With r²SCAN, we obtain for WSnCu6Se4S4 in Imm2 an energy of formation of -0.4 eV per atom.
Calculations on HfIn3Sc3Se8 in R-3m with MACE-MPA-0 (machine-learned potential) yield a volume of 27 Å³ per atom.
Calculations on CdSrBa2S4 in Cmmm with WC yield a mean electron mass of 0.21 electron masses.
Calculations on CoMg6CuO8 in P4/mmm with r2SCAN+U yield a states at the Fermi level of 0.061 per eV per atom.
Calculations on ScYCF2 in P3m1 with r²SCAN (remark: signs depend on the cell's orientation) yield an ions' part of the Pockels coefficient (r22) of -2.14 pm/V, an ions' part of the Pockels coefficient (r33) of -0.79 pm/V, an ions' part of the Pockels coefficient (r51) of 1.64 pm/V and an ions' part of the Pockels coefficient (r13) of 0.80 pm/V.
Calculations on TiZr4ScGe4 in P4/m with PBEsol yield a volume of 18 Å³ per atom.
Calculations on NaCl-type sodium hydride with r2SCAN + spin-orbit coupling yield a valence spin splitting of 0.00 meV, a valence spin splitting coefficient α of 0.00 eV Å, a conduction spin splitting of 0.00 meV and a conduction spin splitting coefficient α of 0.00 eV Å.
Calculations on Zr5PdSb3 in P63/mcm with r²SCAN yield a colour CIELAB (L*) of 75, a colour CIELAB (a*) of 1, a colour CIELAB (b*) of 7 and a colour CIELAB (C*) of 7.
Calculations on interstitial P in MgCuP in Pnma (in the growth that favours it most) with r2SCAN with HSE06 band edges yield a formation energy with Fermi level at valence band top (charge +1) of 3.48 eV, a formation energy with Fermi level at valence band top (charge 0) of 3.31 eV and a formation energy with Fermi level at valence band top (charge -1) of 3.32 eV.
Calculations on electrons in Zn3SeS2 in Cc with r2SCAN + spin-orbit coupling yield a Seebeck coefficient at 900 K (doping 1e+18 per cm³) of -415 μV/K, a Seebeck coefficient at 900 K (doping 1e+19 per cm³) of -225 μV/K and a Seebeck coefficient at 900 K (doping 1e+20 per cm³) of -80 μV/K.
With r²SCAN, we obtain for TiPd6Hg in P4/mmm a states at Fermi level with spin-orbit coupling of 0.69 per eV per atom.
With OFR2, we obtain for Mg2Ru3O8 in C2/m a density of states within about 0.4 eV of the Fermi level of 0.572 states/eV per atom, a spin polarisation near the Fermi level of -27.11 % and a largest spin moment on one atom of 1.289 μB.
With r2SCAN+rVV10, we obtain for C15H13NO5S in P-1 a volume of 10 Å³ per atom.
Calculations on a film of WSe2(0001) (P63/mmc) on AlWO4(20-1) (C2/m) with r2SCAN+rVV10 with HSE06 band edges yield a valence offset (film less substrate) of 2.11 eV and a conduction offset (film less substrate) of 1.19 eV.
Calculations on AlMnLa3S7 in P63 (spin-restricted) with HSE06 yield a calculated band gap of 0.0 eV.
Calculations on MgCa3BaTe5 in Cm with r²SCAN yield a volume of 34 Å³ per atom.